SnLi6GeSb6Te14 in R3; r2SCAN; magnetic moment per atom: 0.00 Bohr magnetons per atom
ZnRhCa3 in Pmmn; r2SCAN; perceptual lightness L*: 78; CIELAB a*: 1; b*: 1; CIELAB chroma C*: 1